{"compound": "MgSb3", "space_group": "No. 63", "method": "r2SCAN+rVV10", "shortest Sb–Sb bond length [Å]": 2.85, "minimum magnesium–antimony bond distance d_min [Å]": 2.94}
{"compound": "Cu2Fe3Sb(PO4)6", "space_group": "P1", "method": "r2SCAN+U", "minimum phosphorus–oxygen bond distance d_min [Å]": 1.50, "minimum iron–oxygen bond distance d_min [Å]": 1.91, "minimum antimony–oxygen bond distance d_min [Å]": 1.92, "minimum copper–oxygen bond distance d_min [Å]": 1.97}
{"compound": "PbScO5As", "space_group": "No. 15", "method": "r²SCAN", "minimum arsenic–oxygen bond distance d_min [Å]": 1.68, "minimum scandium–oxygen bond distance d_min [Å]": 1.99, "minimum lead–oxygen bond distance d_min [Å]": 2.22}
{"compound": "In3O3(PO4)", "space_group": "R3m", "method": "r²SCAN", "minimum phosphorus–oxygen bond distance d_min [Å]": 1.54, "minimum indium–oxygen bond distance d_min [Å]": 2.01}